Crystal & Space group & Method & Energy separation to the next valence band of the same spin [eV] \\
\hline
FrMnCl3 & P63/mmc & r2SCAN+U+rVV10 & 0.00 \\
pyroxene SrMnGe2O6 & - & r2SCAN+U & 0.02 \\